First-principles data

AlB$_2$N$_2$P [I-4m2], +1.2% biaxial strain in the (001) plane by PBEsol -> stiffness matrix element C13 129.9 GPa, stiffness matrix element C33 371.8 GPa, stiffness matrix element C44 191.9 GPa, strain energy 3.296 meV/atom, average in-plane normal stress (+ tensile, − compressive) 4.714 GPa, ν$_H$ 0.187
δ-WN [P-6m2] by PBE -> stiffness matrix element C13 260.9 GPa, stiffness matrix element C33 691.5 GPa, stiffness matrix element C44 108.0 GPa, ν$_H$ 0.312, longitudinal sound velocity v$_l$ (polycrystalline) 6.116 km/s, transverse acoustic velocity v$_T$ in polycrystalline form 3.197 km/s